First-principles data

Compound & Space group & Functional & Remark & Result \\
\hline
VCrW & Fmm2 & BEEF-vdW & - & unit cell volume 164.3 Å³; number of formula units Z 4 \\
W$_8$Re & I4/mmm & PBEsol & - & cell volume (Z = 2) 280.3 Å³ \\
NbCo$_3$ & P6$_3$mc & PBE & - & unit-cell volume (Z = 6) 296.9 Å³ \\
Cu$_3$Sn & I4/mmm & HISS & - & unit cell volume (8 atoms) 114.3 Å³; volume per atom 14.29 Å³ \\
NdAgCl$_4$ & I4$_1$/a & r2SCAN+rVV10 & - & cell volume (Z = 4) 609.4 Å³ \\
NiIrP & Pnma & r²SCAN & - & volume of the unit cell (12 atoms) 152.9 Å³; volume per atom 12.74 Å³ \\
BeGa$_2$SiN$_4$ & I$\bar{4}$2m & PBEsol & - & volume of the conventional unit cell (16 atoms) 157.1 Å³; volume per atom 9.816 Å³ \\
Zr$_2$Cu$_3$Si & R$\bar{3}$m & PBEsol & - & unit-cell volume (hexagonal axes) 263.2 Å³; number of atoms in the cell 18 \\
Ga$_5$N$_2$As$_3$ & Imm2 & PET-MAD-S 1.6 (machine-learned potential) & - & conventional cell volume 350.2 Å³; number of atoms in the cell 20 \\
K$_2$CdGeS$_4$ & I$\bar{4}$2m & HSE06 & - & volume of the conventional unit cell 403.0 Å³; number of formula units Z 2; volume per atom 25.19 Å³ \\
TaWN$_2$ & P$\bar{6}$m2 & PET-MAD-S 1.6 (machine-learned potential) & - & volume of the conventional unit cell 41.80 Å³; number of formula units Z 1 \\
Ba3ScHfZrO8F & Amm2, no. 38 & HSE06 & - & unit cell volume 437.1 Å³; number of atoms in the cell 30; volume per atom 14.57 Å³ \\
DyCu4Pb & F-43m, #216 & r²SCAN & - & unit-cell volume (24 atoms) 389.0 Å³ \\
wurtzite ZnTe & P6$_3$mc & r²SCAN & - & cell volume (4 atoms) 114.4 Å³ \\
CsTbSe$_4$ & P4/nbm & r²SCAN & - & cell volume V 358.6 Å³; number of formula units Z 2 \\
Pt$_5$Ni$_4$Cu & P4/mmm & LDA & doubtful & volume of the conventional unit cell (Z = 1) 125.2 Å³ \\
Ti$_7$Cr & I4/mmm & PBEsol & - & volume of the unit cell (Z = 2) 251.6 Å³ \\
InGa3TeSe3 & Cm & r2SCAN+D3(BJ) & - & unit cell volume 439.6 Å³; number of formula units Z 2 \\
Ca$_3$Pa$_2$PuP$_6$ & C2/m & r²SCAN & - & cell volume 576.2 Å³; number of atoms in the cell 24 \\
Bi$_4$O$_4$TeSe & Cmmm & SevenNet-0 (machine-learned potential) & - & unit-cell volume 398.3 Å³; number of atoms in the cell 20 \\
PdSnSb$_2$ & Cmmm & PBEsol & - & volume of the conventional unit cell (Z = 2) 192.7 Å³ \\
Ga$_3$BN$_4$ & Cm & r²SCAN & - & unit-cell volume (Z = 2) 158.9 Å³; volume per atom 9.930 Å³ \\
Rb$_4$ClF$_3$ & Pm$\bar{3}$m & PBEsol & - & unit cell volume (8 atoms) 210.7 Å³ \\
Li$_2$Sr$_3$ & P4$_2$/mnm & r²SCAN & - & cell volume V (Z = 4) 850.8 Å³ \\
FeRhPdGa & F-43m & LDA & - & unit cell volume 209.2 Å³; number of atoms in the cell 16 \\
Ba3SiSe5 & I4/mcm & r²SCAN & - & unit cell volume 1099 Å³; number of formula units Z 4; volume per atom 30.52 Å³ \\
Pd$_{12}$ZnBi$_3$ & P4/mmm & r²SCAN & - & unit cell volume 264.8 Å³; number of formula units Z 1; volume per atom 16.55 Å³ \\
ordered Ti$_{1.5}$Hf$_{0.5}$Cu & P4/mmm & optPBE-vdW & - & volume of the conventional unit cell 98.49 Å³; number of atoms in the cell 6; volume per atom 16.42 Å³ \\
Gd3NbO4S3 & Pna21 & r²SCAN & - & cell volume V 720.3 Å³; number of formula units Z 4 \\
PaPtP & P6$_3$/mmc & r²SCAN & - & unit cell volume 114.7 Å³; number of atoms in the cell 6; volume per atom 19.11 Å³ \\
rock-salt CaO & Fm-3m & HSE06 & - & unit cell volume 110.5 Å³; number of formula units Z 4 \\
TiHfCN & P4/mmm & PET-OMAD-S (machine-learned potential) & - & cell volume V 42.97 Å³; number of formula units Z 1 \\